First-principles data

r2SCAN with spin–orbit coupling run on trigonal AlFeAg2O4 in P-3m1 finished: magnetic anisotropy energy = 0.15 meV per magnetic atom